Crystal	Space group	Theory	Hyperbolic bandwidth [eV]	Average interband dielectric loss factor ε″ over the 800–2500 nm band
Y3Mg3RhPtCu	P-6	r2SCAN meta-GGA	0.00	43
monoclinic AuGeTe4	C2/m, No. 12	r2SCAN+rVV10	0.00	65
orthorhombic Ba4Zn3Ga	Pmm2, No. 25	r2SCAN meta-GGA	0.00	25
triclinic Ni2AuSe4	P-1, No. 2	r2SCAN meta-GGA	0.00	22
orthorhombic Y6Ga2Al	Immm, No. 71	r2SCAN meta-GGA	0.00	35
orthorhombic CaY2Te3	Immm, No. 71	r2SCAN+rVV10	0.00	7.6
tetragonal Y2AgAu3Ga4	P-4m2, No. 115	r2SCAN meta-GGA	0.00	27
rhombohedral La2Mg5Zn12	R-3m, No. 166	r2SCAN meta-GGA	0.00	61
CoPdSn4	R-3m	r2SCAN meta-GGA	0.00	24
rhombohedral Sr2RhP	R3m, No. 160	r2SCAN+rVV10	0.74	20
tetragonal ScAgIn2	P4/mmm, No. 123	r2SCAN meta-GGA	0.00	26
orthorhombic La5IrGa2	Pbam, No. 55	r2SCAN meta-GGA	0.00	43
Cu3GaGe	Pmmn	r2SCAN meta-GGA	0.00	46
tetragonal NiPd4In5	P4/mmm, No. 123	r2SCAN meta-GGA	0.00	3.6
Ca2Bi	P4/nmm	r2SCAN+rVV10	0.02	3.8
rhombohedral MgZn6Ga8	R-3, No. 148	r2SCAN meta-GGA	0.00	92
orthorhombic MgGa	Pmma, No. 51	r2SCAN meta-GGA	0.00	53
orthorhombic MgRh2Ir	Cmmm, No. 65	r2SCAN meta-GGA	0.00	64
orthorhombic La2Ga3Ge	Fmmm, No. 69	r2SCAN meta-GGA	0.00	16
tetragonal SrMgRh	P4/nmm, No. 129	r2SCAN meta-GGA	0.00	30
Zr3Ni8Zn	R3m	r2SCAN meta-GGA	0.00	58
tetragonal TaNb2Ru	P4/mmm, No. 123	r2SCAN meta-GGA	0.00	58
BaAg5In2	Immm	r2SCAN meta-GGA	0.00	35
tetragonal Ti2CuZn	P4/mmm, No. 123	r2SCAN meta-GGA	0.00	30
Sc4NiCu2Zn	R-3m	r2SCAN meta-GGA	0.00	24
tetragonal Mg2NiAg	P4/mmm, No. 123	r2SCAN meta-GGA	0.00	25
orthorhombic MgIrPdZn	Pmmm, No. 47	r2SCAN meta-GGA	0.00	20
hexagonal Y5Ni3	P63/mcm, No. 193	r2SCAN meta-GGA	0.00	46
hexagonal Sc3Zn2In3	P-62m, No. 189	r2SCAN meta-GGA	0.00	33
monoclinic YPd3Zn9	C2/m, No. 12	r2SCAN meta-GGA	0.00	65
Mn3Ni4Zn	R-3m	r2SCAN meta-GGA	0.00	15
tetragonal Ca2Rh5InGa2	P4/mbm, No. 127	r2SCAN meta-GGA	0.00	34